Formula & Symmetry & Theory & ion-clamped dielectric constant from the r2SCAN meta-GGA \\
\hline
Ag2ZnSnS4 & I-42m & r2SCAN, on the structure from HSEsol & 6.79 \\